Simulation summary

At the r2SCAN+rVV10 level, NbCrP3 (C2/m) shows a net magnetic moment μ of 0.00 μ_B/atom.
At the r²SCAN level, Na₅Sb (Pmmn, no. 59) shows a ⟨ε2^inter⟩ (λ = 800–2500 nm) of 14.4, an average 700–1350 nm optical absorption per particle volume for a small spherical nanoparticle in water of 10.4 μm² per μm³ and an average 400–700 nm optical absorption per particle volume for a small spherical nanoparticle in water of 29.0 μm² per μm³.
At the r²SCAN level, Fe2Co3Ge (P-3m1) shows a fractional change in magnetic moment per fractional change in volume of 0.37 and a hydrostatic bulk modulus of 200 GPa.
According to r2SCAN+rVV10 with HSE06 band edges, BN(110) (F4̄3m) on a HfS₂(0001) (P3̄m1) substrate has a valence band offset ΔEv (positive if lower in HfS₂) of -1.19 eV and a conduction band offset ΔEc (positive if lower in HfS₂) of 2.75 eV.
According to LDA, Zn3Pt6CoNi2 (C2/m) has a near-Fermi-level density of states (DOS, window half-width ≈ 0.4 eV) of 0.883 states/eV per atom, a spin polarization near the Fermi level of -27.45 % and a largest on-site spin moment of 1.689 μB.
At the r2SCAN+rVV10 level, La6Si2Te3S (C2/m) shows a La 5d partial density of states at the Fermi level per eV per La atom of 0.59, a La 4f partial density of states at the Fermi level per eV per La atom of 0.076, a Si 3p partial density of states at the Fermi level per eV per Si atom of 0.13, a Te 5s partial density of states at the Fermi level per eV per Te atom of 0.002, a Te 5p partial density of states at the Fermi level per eV per Te atom of 0.070 and a S 3p partial density of states at the Fermi level per eV per S atom of 0.035.
Measurements on ZnS (sphalerite, F-43m) find an electronic permittivity of 5.2. Measurements on ZnS (wurtzite, P63mc) find a size of the birefringence of 0.004 (single crystal, at 1400 nm). Measurements on ZnS (zincblende, F-43m) find a refractive index of 2.25 (at 10600 nm). According to r2SCAN shifted to the HSE06 gap, 54R-ZnS (R3m) has a static index of refraction (electronic only) of 2.28, a high-frequency dielectric constant ε∞ of 5.21, a real refractive index (589 nm) of 2.37, a birefringence in the long-wavelength limit of 0.002, a Δn(589 nm) of 0.003 and an Abbe coefficient of 20.
At the r²SCAN level, Sc₂TiZnO (P4/mmm, no. 123) shows a real dielectric function ε1(633 nm) of 1.7 and an ε2 at 633 nm of 24.
According to r²SCAN, K₂ScPuO₄ (P2/m, no. 10) has an electron effective mass mn* (density of states) of 2.9 m_0, a NC (300 K) of 1.2e+20 cm⁻³, an energy separation to the next conduction band of the same spin of 0.06 eV, an effective hole mass of 19 m_0, a mh* (DOS) of 12 m_0 and an effective DOS Nv (T = 300 K) of 1e+21 cm⁻³.
At the r²SCAN level, Pd₃Au₄Zn₂ (Immm, no. 71) shows a plasma frequency ωp of 6.52 eV, an rms band velocity at the Fermi level of 9.40 ×10⁵ m/s, a λ × ρ0 of 11.3 ×10⁻¹⁶ Ω m², a smallest intraband plasma frequency of 6.05 eV, a maximum Drude plasma frequency of 7.07 eV and a resistivity scaling figure of merit ρλ for the best axis of 9.28 ×10⁻¹⁶ Ω m².
At the r2SCAN+U+rVV10 level, Co(NO₃)₂·2H₂O (P2₁/c, no. 14) shows a maximum phonon frequency of 3687 cm-1, a zone-center wavenumber νLO of the highest longitudinal mode of 3687 cm-1, a phonon band center of 842 cm-1, a Debye temperature from the mean phonon frequency of 1615 K, a largest gap in the vibrational density of states (VDOS) of 1863 cm-1 and a ZPVE of 156.6 meV atom⁻¹.
At the r²SCAN level, ordered ZnSe₀.₅S₀.₅ (Pmc2₁, no. 26) shows a strong-absorption edge at α = 10 × 10⁴ cm⁻¹ of 3.834 eV, a spectral reflectance at 589 nm of 20.12 %, a real refractive index (589 nm) of 2.627, an imaginary refractive index (589 nm) of 0.001, a real refractive index (193 nm) of 2.438 and an imaginary refractive index (193 nm) of 1.766.
At the DD-RSH-CAM level, Sb on Ge's site in chalcopyrite CdGeAs2 (I-42d) shows a trap level Et − Ev (0/+1) of 0.59 eV and a trap depth Ec − Et (0/+1) of 0.00 eV.
At the r2SCAN+rVV10 level, C13H9N3O (Cc) shows an electron effective mass of 2.70 m_0.
According to r2SCAN+U, Cu₃As₄O₆F₆ (I23, no. 197) has an atomic volume of 13.5 Å³ per atom.
According to GGA-PBEsol, HfZrSn₂S₈ (C2/m, no. 12) (under biaxial strain of +2.4% in the (001) plane) has an atomic volume of 23.8 Å³ per atom.
According to HSE06 + SOC, holes in TaTc (Pm-3m) has a maximum PF/τ at 300 K of 0.97 ×10¹⁰ W/(m K² s), a maximum PF/τ at 600 K of 3.2 ×10¹⁰ W/(m K² s) and a maximum PF/τ at 900 K of 5.9 ×10¹⁰ W/(m K² s).
At the r²SCAN level, an Ir₅In₂Sn₅(101) slab (I4mm, no. 107) shows a surface energy per unit area of 1.31 J m⁻².
At the r2SCAN+rVV10 with HSE06 band edges level, a fluorine atom occupying a selenium lattice site (FSe) in AgCu₂NbSe₄ (P4̄2m, no. 111) (at the defect's most favorable μ limit) shows a formation energy for EF in the middle of the band gap of 2.49 eV.
At the r²SCAN level, V₂CoGe (P2₁/m, no. 11) shows a magnitude of the Ge quadrupole coupling constant of 21.3 MHz and a highest Ge NQR frequency of 3.50 MHz.
According to r²SCAN, ZrO₂ (Pnma, no. 62) (at a temperature of 300 K) has a median mean free path of heat carriers of 36 nm, a κ-weighted median phonon speed of 3.8 km/s and a thermal-conductivity-weighted median phonon lifetime of 8.3 ps.
At the r²SCAN level, Ag5In2Sn (I4/mmm) shows a spectral reflectance R(λ) at 450 nm of 75 %, a spectral reflectance R(λ) at 550 nm of 78 %, a spectral reflectance R(λ) at 633 nm of 77 % and a spectral reflectance R(λ) at 650 nm of 77 %.
In the lab, CaMg(CO3)2 (R-3) shows a = 4.81, c = 16.01 Å (dolomite). At the optB88-vdW level, dolomite CaMg(CO3)2 (R-3) shows an a of 4.832 angstrom and a cell length c of 15.916 angstrom.
According to HSE, InZn₅ (P4/mmm, no. 123) has a ΔEf of 0.08 eV atom⁻¹.